Simulation summary

DFT (r2SCAN) gives RhTe2 [Pa-3] a lowest plasma frequency of any direction of 4.01 eV, a highest plasma frequency of any direction of 4.01 eV, a root-mean-square Fermi velocity of 4.72 10⁵ m/s, a resistivity times mean free path of 15.2 10⁻¹⁶ Ω m², a resistivity times mean free path, along the best axis of 15.2 10⁻¹⁶ Ω m² and a resistivity times mean free path, along the worst axis of 15.2 10⁻¹⁶ Ω m².
DFT (PBE) predicts that B1 Fe1 W1 [Pnma] has a bulk modulus of 312 GPa.
DFT (PBE) predicts that Co1 Pd1 [Pm-3m] has a volume of 13.6 Å³ per atom.
DFT (PBEsol) predicts that Ag1 Ti1 [P4/nmm] (in the unit cell of TiCd) has a resistivity at 300 K of 33.9 μΩ cm.
the study of doping limits (r²SCAN, against HSE06's band edges) predicts that Be1 Ge1 N2 [P-4m2] has a p-type doping limit above the valence-band top of 1.05 eV and a n-type doping limit below the conduction-band bottom of 1.21 eV.
PET-MAD-S 1.6 (machine-learned potential) gives MoSiC2 [R3m] a volume of 11.5 Å³ per atom.
DFT (PBEsol) predicts that the (100) surface of RhAuPb4 [I422] (7.1 Å film) (remark: doubtful: it includes the strain energy of another functional's geometry) has a surface energy of 0.50 J/m².
DFT (r2SCAN) gives CuMnS2 [Pna21] an energy of formation of -0.68 eV per atom.
PBEsol with the coupling to phonons gives Mg2 Y1 [Fd-3m] a Sommerfeld coefficient γ of 12.13 mJ/(mol K²).
r²SCAN+U gives Cr2 O6 Sb1 [C2/m] an energy of formation of -2.02 eV per atom.
the Bethe-Salpeter equation (on r²SCAN's bands) predicts that Ag1 Cr1 O4 Rb1 [Cmcm] has a binding energy of the lowest singlet exciton by the Bethe-Salpeter equation of 0.807 eV, a height of the first bright exciton above the lowest singlet of 0.000 meV, a separation of the lowest singlet from the first that isn't dark of 0.000 meV, a total oscillator strength of the first bright exciton of 0.13 per nm³, a best-polarised oscillator strength of the first bright exciton of 0.4 per nm³ and a height of the lowest singlet exciton above the lowest triplet of 238.5 meV.
DFT (PBEsol) gives half-Heusler MgNiSb a volume of 18.1 Å³ per atom.
DFT (r2SCAN) gives LiLaS2 [P212121] an energy of formation of -2.09 eV per atom.
DFT (r2SCAN) predicts that Cl4 Pd1 Tl2 [P4/mmm] has an energy of formation of -1.00 eV per atom.
Experiment gives BaS (NaCl structure, Fm-3m) at ambient pressure a band gap of 3.81 eV (2 K, indirect, X-Gamma). PBEsol0 predicts that rock-salt BaS (at 6 gigapascals) has a computed band gap of 3.48 eV.
hybrid DFT (HSE06) predicts that BaCdOSe [P63mc] has a computed least direct gap of 2.66 eV.
r²SCAN+rVV10 predicts that Ga1 Ge1 O6 P1 [P1] has a net moment of 0.00 μB per atom.
PET-OMAD-S (machine-learned potential) predicts that ZnGeN2 [R-3m] has an energy of formation of 0.04 eV per atom.
DFT (r2SCAN) predicts that Cd1 F7 Hf1 Rb1 [Cmcm] has a density of 5.28 g/cm³, an energy above competing phases of -4 meV/atom and a cohesive energy of 4.89 eV/atom.
DFT (PBE) gives Ba3 Pb1 S1 [R-3] a density of 4.66 g/cm³, an energy above competing phases of 170 meV/atom, a cohesive energy of 3.35 eV/atom and a states at Fermi level of 0.25 per eV per atom.
DFT (PBE) predicts that C2 Hf1 V1 W1 [R3m] has a density of states within about 0.2 eV of the Fermi level of 0.334 states/eV per atom.
mBJ predicts that Ti5SiN8 [F-43m] (+2% biaxial strain in the (001) plane, other dimensions held) has a mean electron mass of 0.45 electron masses.
Measurements on unstrained LiC6 (P6/mmm) find a = 4.305 Å (X-ray powder diffraction). DFT (PBEsol) gives LiC6 [P6/mmm] (-1.5% biaxial strain in the (0001) plane) a lattice constant a of 4.245 Å, a lattice constant c of 3.662 Å, a density of 2.296 g/cm³, a mean distance to the nearest neighbour of 1.541 Å, a shortest distance from Li to its first shell of neighbours of 2.315 Å and a longest distance from Li to its first shell of neighbours of 2.315 Å.
r²SCAN+U gives Co2 Ge1 Mg4 O8 [P3m1] an energy of formation of -2.35 eV per atom.